VSiC2 (space group P3m1, No. 156) by r²SCAN (remark: another spin order may be lower) => total spin moment 0.99 μB/formula unit
Cu2Ga2SeS3 (space group C2, No. 5) by r²SCAN => total spin moment 0.00 μB/formula unit
LuNiGa (space group Pnma, No. 62) by r2SCAN+rVV10 => total spin moment 0.00 μB/formula unit
cesium magnesium iodide (space group I4/mcm, No. 140) by rev-vdW-DF2 => total spin moment 0.00 μB/formula unit